r2SCAN+rVV10 gives Ag₂CdSnSe₂S₂ (C2, #5) (remark: without LO-TO splitting) a highest phonon wavenumber at q = 0 (without LO–TO splitting) of 332 cm^-1.

r2SCAN predicts that Cs2KLa3Te6 (C2/m) (remark: without LO-TO splitting) has a highest phonon wavenumber at q = 0 (without LO–TO splitting) of 142 cm^-1.